{"compound": "AgCuSn", "space_group": "I4/mmm", "method": "DFT (r2SCAN)", "electronic DOS in a window of about ±0.2 eV centered on the Fermi energy [states/eV per atom]": 0.305}
{"compound": "RbFeNpN₃", "space_group": "P-1", "system": "recoil-free γ-ray resonance absorption by neptunium-237", "method": "DFT (r2SCAN)", "isomeric shift of Np referred to NpAl₂ [mm/s]": -24}
{"compound": "(0001)-oriented Zr₁₀Si₇ surface", "space_group": "P-31m", "system": "2 Zr termination above Zr₃Si₃", "method": "DFT (r2SCAN)", "E_vac − EF [eV]": 2.8}
{"compound": "Cu₂Ti₂O₅", "space_group": "C2/c", "method": "DFT (r2SCAN)", "ρ [g/cc]": 4.85, "decomposition energy ΔEd (compound minus competing phases) [meV per atom]": 47, "E_coh per atom [eV atom⁻¹]": 5.83}
{"compound": "TaPtS5", "space_group": "Cmcm", "method": "r2SCAN+rVV10", "(ρλ)_max (worst transport axis) [×10⁻¹⁶ Ω m²]": 461}
{"compound": "LaFeCoAs₂", "space_group": "I-4m2", "method": "r2SCAN+SOC", "Fe orbital magnetic moment (spin quantization axis along [1 −1 0]) [μB]": 0.081, "Co orbital magnetic moment (spin quantization axis along [1 −1 0]) [μB]": 0.097, "Co orbital moment for magnetization along the c axis [μB]": 0.078}
{"compound": "Cu2MgSiTe4", "space_group": "Pmn21", "method": "HSE06 with spin-orbit coupling", "calculated band gap [eV]": 1.4}
{"compound": "Ti₄Mn₆GeSi", "space_group": "P-3m1", "system": "j: 0.92, double counting: fixed, bands: pbesol, kelvin: 600", "method": "PBEsol+DMFT at 600 K with J = 0.92 eV and a fixed double counting, paramagnetic", "DMFT-calculated electronic gap of the paramagnet [eV]": 0.0, "DFT+DMFT mass enhancement factor": 1.95, "DMFT-calculated electronic heat capacity coefficient per f.u. [mJ/(mol K²)]": 54.2, "DMFT long-time local moment along one axis in the paramagnetic state, maximum over sites [μB]": 0.85, "largest DMFT instantaneous local moment m_inst along the spin quantisation axis [μB]": 2.24}
{"compound": "Ta₂Nb₈Rh", "space_group": "C2/m", "method": "DFT (r2SCAN)", "avg. Bader charge (Ta) [e]": -0.13, "avg. Bader charge (Nb) [e]": 0.21, "avg. Bader charge (Rh) [e]": -1.44}
{"compound": "CsAgPu₂S₄", "space_group": "Cmcm", "method": "r2SCAN+rVV10", "Pu magnetic moment [μB]": 4.75}
{"compound": "Sc₃CuSi₃", "space_group": "C2/m", "method": "DFT (r2SCAN)", "bulk modulus K [GPa]": 112}
{"compound": "TbAgPb", "space_group": "P63mc", "method": "r2SCAN+SOC", "remark": "The undoped crystal's own electrons and holes change the coefficient by 10 μV/K or more up to 10²⁰ per cm³ at 300 K, up to 10²⁰ at 600 K and up to 10²¹ at 900 K, and the second set's often at heavier doping and lower temperature too. Those values, of which some even have their sign reversed, hang on the overlap, and on giving electrons and holes the same relaxation time. r2SCAN can close a real gap. In the DFT code and without spin-orbit coupling, HSE06 gives these bands no gap", "intrinsic charge-carrier density (ni, 300 K) [per cm³]": 3.5e+20, "intrinsic charge-carrier density (ni, 600 K) [per cm³]": 3.8e+20, "intrinsic charge-carrier density (ni, 900 K) [per cm³]": 4.4e+20}
{"compound": "ordered Ag₂Te₀.₇₅Se₀.₂₅", "space_group": "P1", "method": "DFT (r2SCAN)", "n-type DOS effective mass [mₑ]": 0.29, "Nc at 300 K [per cm³]": 3.9e+18, "E_CB2 − E_CB1 [eV]": 0.93, "hole effective mass [mₑ]": 0.72, "valence-band density-of-states effective mass [mₑ]": 2.0, "valence band effective density of states Nv at 300 K [per cm³]": 6.9e+19}
{"compound": "BaO", "space_group": "P63/mmc", "method": "r2SCAN+rVV10", "in-plane (ab) hole effective mass [mₑ]": 1.7, "hole effective mass along c [mₑ]": 1.1}
{"compound": "RuZn2Si", "space_group": "P63/mmc", "method": "DFT (r2SCAN)", "Zn quadrupolar coupling constant CQ (absolute value) [MHz]": 8.99, "highest nuclear quadrupole resonance frequency of zinc [MHz]": 2.70, "zz component of the Si electric-field-gradient tensor in its principal axis system [×10²¹ V/m²]": 7.42, "asymmetry parameter of the electric field gradient at Si": 0.00}
{"compound": "ε-Ag₂V₄O₁₁", "system": "F at the O position, 4i Wyckoff site with reduced coordinates (0.18, 0, 0.02)", "method": "hybrid DFT (HSE06)", "remark": "further charges may be stable", "ε(+/0) − Ev [eV]": 1.29, "donor ionization energy (+/0) [eV]": 0.61}
{"compound": "(111)-oriented CsMoO₃F surface", "space_group": "P-42₁m", "method": "DFT (PBEsol)", "surface formation energy [J/m2]": 0.3}
{"compound": "AlB2-type TaB₂", "space_group": "P6/mmm", "method": "DFT (r2SCAN)", "formation energy from the elements [eV atom⁻¹]": -0.7, "measured": "formation enthalpy = -209.2 kJ/mol (298 K)"}
{"compound": "ZnGaAlTe₃Se", "space_group": "P1", "system": "electron carriers", "method": "HSE06+SOC", "max. power factor/τ (Seebeck magnitude ≥ 100 μV/K, T = 300 K) [×10¹⁰ W/(m K² s)]": 3.3, "max. power factor/τ (Seebeck magnitude ≥ 100 μV/K, T = 600 K) [×10¹⁰ W/(m K² s)]": 19}
{"compound": "Ba₂GaSnP", "space_group": "P2₁/m", "system": "p-type transport", "method": "HSE06+SOC", "thermopower at 300 K for a doping level of 1e+18 cm⁻³ [μV/K]": 367, "thermopower at 300 K for a doping level of 1e+19 cm⁻³ [μV/K]": 194, "thermopower at 300 K for a doping level of 1e+20 cm⁻³ [μV/K]": 68, "thermopower at 300 K for a doping level of 1e+21 cm⁻³ [μV/K]": 22}
{"compound": "ordered CdSe₀.₂S₀.₈", "space_group": "R3m", "system": "Li at the Cd position, at (0, 0, 0.4) on Wyckoff site 3a, growth optimized to form this defect", "method": "r2SCAN+rVV10 with HSE06 band edges", "formation energy for EF in the middle of the band gap [eV]": 0.31}
{"compound": "Lu₂FeTiO₆", "space_group": "P-1", "method": "r2SCAN+U", "distance to the convex hull [meV per atom]": 90, "ρ [g/cc]": 7.73}
{"compound": "Mg2LiInSe4", "space_group": "Cm", "method": "DFT (r2SCAN)", "V/N [Å3/atom]": 26}
{"compound": "NiSnO₃", "space_group": "R-3", "system": "at T = 600 K", "method": "r2SCAN+U", "median phonon MFP for thermal transport [nm]": 44, "median vg (heat carriers) [km s⁻¹]": 3.4, "median relaxation time of heat-carrying phonons [ps]": 9.8}